Computed values

α-zirconium by LAK => incompressibility 92 GPa [experimental value: bulk modulus 94.9 GPa (298 K)]
Mn3ZnCN (P-3m1) by r²SCAN => incompressibility 141 GPa